First-principles data

crystal; space group; system; theory; result
Eu3ReO6; P2_1/c, no. 14; -; DFT (r2SCAN); calculated band gap with SOC 0.00 eV
Pu(SO4)(TeO3); P2_1/c, no. 14; -; r2SCAN+rVV10; single-crystal elastic constant C46 -8.3 GPa
NbIrCo2; P4/mmm, no. 123; biaxially strained by -1.6% in the (110) plane; DFT (r2SCAN); ρ(300 K) 10 μΩ cm
Ac2IrO6; P2_1/c, no. 14; -; DFT (r2SCAN); ΔE to next VB (same spin) 0.06 eV
Y2Fe3Al9; C2/c, no. 15; -; DFT (r2SCAN); net magnetization 0.0 μB per atom
Nb8Co2RhSb4; I-42m; -; DFT (r2SCAN); "mean Bader atomic volume of niobium 15.8 Å³; mean Bader atomic volume of cobalt 13.7 Å³; mean Bader atomic volume of rhodium 20.5 Å³; mean Bader atomic volume of antimony 24.0 Å³"
Y2MgPtO6; P21/c; -; DFT (r2SCAN); "distance to the convex hull 20 meV per atom; cohesive energy 6.05 eV atom⁻¹; crystal density 7.13 g/cc; formation energy per atom including spin-orbit coupling -2.787 eV atom⁻¹"
YNb3O6; Cm, no. 8; -; DFT (PBEsol); net magnetization 0.0 μB per atom
Ba2PdAmO6; Fm-3m; -; DFT (r2SCAN); net magnetization 0.5 μB per atom
RbTa9C9; P4/mmm, no. 123; interstitial He atom (He(i)); DFT (r2SCAN); "binding energy of a single interstitial He atom -0.84 eV; relaxation volume of one He interstitial 3.1 Å³; net cell magnetic moment change ΔM for one added He atom 0.00 Bohr magnetons"
CaVO3; P-1; -; r2SCAN+U shifted to the HSE06 gap; "n (λ = 589 nm, E at 51° to c) 2.01; index of refraction at 589 nm along a principal axis tilted 18° from b 2.14; refractive index for 589 nm light polarised at an angle of 27° to the a-axis 2.31"
Hf2RhIrAs2; Pm, no. 6; -; hybrid DFT (HSE06); calculated electronic band gap 0.6 eV